| Crystal | Space group | Theory | Remark | Magnetic moment [μB per formula unit] |
|---|---|---|---|---|
| RuScNi₂Ba₄O₁₂ | R3m, no. 160 | r²SCAN+U | - | 0.00 |
| Ga₃Fe₄ | I4/mmm, no. 139 | GGA-PBEsol | another spin order may be lower | 8.46 |
| Zn₁₆Cd₁₅MgTe₃₁S | Cm, no. 8 | HSEsol | - | 0.00 |
| TiVC2 | R-3m | DFT-LDA | - | 0.00 |
| InGaN2 | I-42d | r²SCAN | - | 0.00 |
| InPd₅Y₁₂ | Immm, no. 71 | r²SCAN | - | 0.00 |
| GdLuCo2O6 | Pmc21 | r²SCAN | - | 7.0 |
| Zr2Co3Ge4 | Cmce | r²SCAN | - | 0.00 |
| In₂AgY₂ | P2₁/m, no. 11 | r²SCAN | the magnetic order is undecided | 0.16 |
| Heusler InFeCo₂ | Fm3̄m, no. 225 | r²SCAN | - | 5.51 |
| L12 FePd₃ | - | r²SCAN | - | 4.42 |
| NpGd₂N₄ | Pbam, no. 55 | r²SCAN | - | 0.00 |
| CoSn₂N₂ | I4/mmm, no. 139 | HSE | doubtful; another spin order may be lower | 2.44 |
| Bi₂AsS₂ | P1̄, no. 2 | rev-vdW-DF2 | - | 0.00 |
| PdHfSb | F4̄3m, no. 216 | GGA-PBE | - | 0.00 |
| Ni₄CoFe | Pmmm, no. 47 | r²SCAN | - | 7.46 |
| NaHgAs | Pnma | r²SCAN+rVV10 | - | 0.00 |
| Co₂Hf | Fd3̄m, no. 227 | GGA-PBEsol | doubtful | 0.28 |
| BeGeP2 | I-42d | r²SCANh | - | 0.00 |
| V6MnGa | R-3m | r²SCAN | - | 0.00 |
| FeCrAs | P6̄2m, no. 189 | AM05 | not the ground state | 2.03 |
| PtNiMgO₄ | Imma, no. 74 | r²SCAN+U | - | 0.00 |
| V₂HfPbO₈ | P1̄, no. 2 | r²SCAN | - | 0.00 |
| CrPtAgF₆ | P31c, no. 159 | r²SCAN | - | 0.00 |